Compound; Space group; System; Theory; Remark; Result
tetragonal Ge3LaPt; I4mm; -; r2SCAN; -; density of states within about 0.2 eV of the Fermi energy 0.256 states/eV per atom
tetragonal CuF6MgRh; P4_2nm; T = 300 K; r2SCAN; -; "lattice thermal conductivity along the a axis 3.2 W/(m K); b-axis lattice thermal conductivity 3.2 W/(m K); lattice thermal conductivity κl in the c direction 3.0 W/(m K)"
orthorhombic C2TiW2; Immm; -; SevenNet-0 (machine-learned potential); -; lowest zone-center optical phonon frequency (negative if imaginary) 83.22 cm^-1
triclinic MnC4H4O4·4H2O; P-1; -; r²SCAN+U+rVV10; -; CBM effective mass 2.60 mₑ
rock-salt magnesium monosulfide; -; -; LDA; -; orientationally averaged effective hole mass (harmonic average) 0.477 mₑ
cubic GeIn4S4; Pa-3; (111) slab; r2SCAN; -; surface energy σ 0.58 J m-2
tetragonal TaTiZn2; P4/mmm; -; HSE06; -; lowest zone-center optical phonon frequency (negative if imaginary) 125.6 cm^-1
tetragonal Cd2CuGaTe4; I-4; -; PET-MAD-S 1.6 (machine-learned potential); -; "single-crystal elastic constant C44 25.31 GPa; νH 0.324; longitudinal sound speed in the polycrystalline material 3.426 km s⁻¹; polycrystalline transverse sound velocity 1.750 km s⁻¹; θD^el 185.7 K"
tetragonal CoCr3Pd12; P4/mmm; -; r2SCAN; -; volume 14.6 Å^3/atom
PaSBr3; C2/m; -; r²SCAN+rVV10; -; "shortest Pa–S distance 2.54 Å; shortest Pa–Br distance 2.68 Å"
trigonal H6Na2O6Ru; P-3; -; HSE06; -; calculated band gap energy Eg of the free-standing monolayer 2.75 eV
orthorhombic PtSbTe; Pmn2_1; -; r²SCAN+rVV10; -; "Pt 5d projected DOS at the Fermi level (states/eV per Pt atom) 0.48; Sb 5s projected DOS at the Fermi level (states/eV per Sb atom) 0.14; Sb 5p projected DOS at the Fermi level (states/eV per Sb atom) 0.35; Te 5s projected DOS at the Fermi level (states/eV per Te atom) 0.063; Te 5p projected DOS at the Fermi level (states/eV per Te atom) 0.45"
triclinic C8H12Cl6N6O2Sn; P-1; -; r²SCAN+rVV10; -; formation enthalpy -0.55 eV atom⁻¹
Pd6Zn5In; Cmmm; -; r2SCAN; -; "shortest Pd–Zn distance 2.62 Å; shortest Pd–In distance 2.74 Å"
orthorhombic Ga3Y4Zn; Imm2; -; r2SCAN; -; formation enthalpy -0.66 eV atom⁻¹
CoTe; P4/nmm; -; r²SCAN+rVV10; -; volume 22.0 Å^3/atom
orthorhombic Ag3AsF8; C222; -; HSE06; -; calculated energy band gap 3.11 eV
TlTmS2; R-3m; electrons; HSE06; -; "thermopower S with 1e+18 carriers/cm³ at 300 K -566 μV/K; thermopower S with 1e+19 carriers/cm³ at 300 K -368 μV/K; thermopower S with 1e+20 carriers/cm³ at 300 K -180 μV/K; thermopower S with 1e+21 carriers/cm³ at 300 K -49 μV/K"
BiNiPtO6; P42nm; -; r²SCAN+U; -; "elastic modulus c11 203 GPa; elastic modulus c12 171 GPa; elastic modulus c13 131 GPa; elastic modulus c33 371 GPa; elastic modulus c44 73.9 GPa; elastic modulus c66 157 GPa"
orthorhombic Cl3Cs2IPt; Amm2; -; r²SCAN+rVV10; -; "formation energy relative to the convex hull 56 meV atom⁻¹; cohesive energy of the solid 3.37 eV atom⁻¹; calculated density 4.37 g/cm3; formation energy with SOC -1.491 eV atom⁻¹"
LiNiAsO4; Imma; -; r²SCAN+U shifted to the HSE06 gap; -; "long-wavelength index of refraction 1.88; electronic dielectric constant 3.55; refractive index at 589 nm 1.92; optical birefringence (λ → ∞) 0.006; birefringence Δn at 589 nm 0.008; Abbe no. 40"
monoclinic O5TeW; Cc; -; r2SCAN; -; elastic modulus c46 -11.1 GPa
cubic Cu3PaSe4; P-43m; -; HSE06; -; "calculated minimum direct energy gap 1.40 eV; calculated band gap in the presence of spin-orbit coupling 1.34 eV; calculated density 5.73 g/cm3; energy relative to the most stable decomposition products 185 meV atom⁻¹"
cubic Mg6O8Sn; Fm-3m; H_i center; DD-RSH-CAM; "further charges may be stable; The perfect crystal gains by a distortion that a defect or a carrier set off in another calculation, so it is probably unstable at 0 K, and these numbers are for the undistorted form"; "(-/+) transition level above the valence band 6.47 eV; (-/+) transition level below the conduction band 1.03 eV"
trigonal As2CrZr; P-3m1; -; r2SCAN; -; "Im ε_inter at ħω = 3 eV 12; Im ε_inter at ħω = 5 eV 11"
rhombohedral As2Co2EuO8; R-3; -; r²SCAN+U; -; "B/G 1.81; longitudinal wave speed cL 4.78 km s⁻¹; sound velocity vT (shear mode) 2.70 km s⁻¹; average sound velocity 3.00 km s⁻¹; Debye temperature TD 389 K; minimal lattice thermal conductivity (k_min) 1.1 W/(m K)"
trigonal Mg2Pd3Sb; P-3m1; +2.4% (0001) biaxial strain; PBEsol; -; lowest zone-center optical phonon frequency (negative if imaginary) 58.39 cm^-1
monoclinic O5PPa; C2/c; -; r2SCAN; -; "formation energy relative to the convex hull 0.0 meV atom⁻¹; cohesive energy of the solid 6.58 eV atom⁻¹; calculated density 5.14 g/cm3; formation energy with SOC -3.174 eV atom⁻¹"
HfFeGe; I4/mmm; -; r2SCAN; -; "net magnetization 0.62 T; spin polarization at the Fermi level -4 %"
orthorhombic Br7In2KSn2; Imm2; -; r²SCAN+rVV10 shifted to the HSE06 gap; -; "calculated absorption onset relative to the band gap 0.00 eV; energy at which direct absorption first reaches 10 per micrometre 2.30 eV; α at 589 nm (direct transitions only) 5.3 per μm; theoretical maximum power conversion efficiency of a 0.5 μm thick solar cell from direct absorption 22.3 %"
tetragonal AgCaCuSn2; I-4m2; -; r2SCAN; -; "Ca 3d projected DOS at the Fermi level (states/eV per Ca atom) 0.27; Cu 3d projected DOS at the Fermi level (states/eV per Cu atom) 0.13; Ag 4d projected DOS at the Fermi level (states/eV per Ag atom) 0.077; Sn 5s projected DOS at the Fermi level (states/eV per Sn atom) 0.044; Sn 5p projected DOS at the Fermi level (states/eV per Sn atom) 0.48"
orthorhombic cobaltous sulfate (CoSO4); Cmcm; -; r²SCAN+U; -; "mean on-site interatomic force constant (IFC) for Co 163 N/m; mean on-site interatomic force constant (IFC) for S 1215 N/m; mean on-site interatomic force constant (IFC) for O 368 N/m"